KMg2ScSe2S2 [P-3m1] by r²SCAN => unit cell volume 195.0 Å³, number of formula units Z 1
BaInAu2Zn [I-4m2] by optB86b-vdW => unit cell volume 245.2 Å³, number of formula units Z 2, volume per atom 24.52 Å³
CoIr3Sn4 [R3] by PET-OMat-S (machine-learned potential) => unit cell volume (hexagonal axes) 418.2 Å³, number of formula units Z 3
SnZnSe2 [R3m] by PBE+D3(BJ) => unit cell volume (hexagonal axes, Z = 3) 322.0 Å³
NbSn3S8 [P-6m2] by PBE+D3(BJ) => unit cell volume (12 atoms) 250.8 Å³, volume per atom 20.90 Å³
Cd4Al [Immm] by PET-OMAD-S (machine-learned potential) => unit cell volume (Z = 2) 203.7 Å³
ordered PbZr0.5Hf0.5O3 [P4/mmm] by GGA-PBE => unit cell volume 145.5 Å³, number of atoms in the cell 10
SrCd2P2 [P-3m1] by PET-OMat-S (machine-learned potential) => unit cell volume 121.8 Å³, number of atoms in the cell 5
RbAlO2 [Fd-3m] by r2SCAN+rVV10 => unit cell volume (32 atoms) 512.3 Å³
BaVCl3 [P2_1/m] by r2SCAN+U+rVV10 => unit cell volume 251.8 Å³, number of atoms in the cell 10
Nb4Ge3 [I4/mmm] by r²SCAN => unit cell volume (Z = 2) 236.4 Å³
La5Ir2O12 [C2/m] by r²SCAN => unit cell volume 586.0 Å³, number of formula units Z 2, volume per atom 15.42 Å³
CrP4 [C2/c] by r²SCAN => unit cell volume (20 atoms) 297.6 Å³
TiCu [P-6m2] by GGA-PBE => unit cell volume (Z = 1) 29.10 Å³
Au2Hf3Zr4N6 [R-3m] by r²SCAN => unit cell volume (hexagonal axes, Z = 3) 604.8 Å³, volume per atom 13.44 Å³
CaPd5Bi2 [I4/mmm] by r²SCAN => unit cell volume 308.0 Å³, number of formula units Z 2
Ga2Al4SbPAs4 [C222] by MACE-MPA-0 (machine-learned potential) => unit cell volume (Z = 2) 572.9 Å³
Cu2HfI6 [C2] by r2SCAN+rVV10 => unit cell volume (Z = 2) 590.0 Å³, volume per atom 32.78 Å³
MgZnSSe [Pmm2] by PET-OMat-S (machine-learned potential) => unit cell volume 93.60 Å³, number of formula units Z 1, volume per atom 23.40 Å³
CdZn3SeSTe2 [Cm] by PET-OMAD-S (machine-learned potential) => unit cell volume 410.2 Å³, number of formula units Z 2
Pb2ZrRuO6 [I4mm] by GGA-PBEsol => unit cell volume (Z = 2) 263.0 Å³
Na2In3Br2Cl3 [Cm] by GGA-PBEsol => unit cell volume (20 atoms) 572.4 Å³
BeGeW2Te6 [P-1] by r2SCAN+rVV10 => unit cell volume (Z = 6) 1632 Å³
CsRbCd2As2 [P4mm] by PET-MAD-S 1.6 (machine-learned potential) => unit cell volume 185.9 Å³, number of formula units Z 1, volume per atom 30.99 Å³